Calculated properties

Y5CuS4 in C2/m | DFT-r2SCAN | elastic constant C44: 46.2 GPa | elastic constant C55: 54.0 GPa | elastic constant C66: 75.9 GPa | elastic constant C15: -7.8 GPa | elastic constant C25: -19.5 GPa | elastic constant C35: 20.7 GPa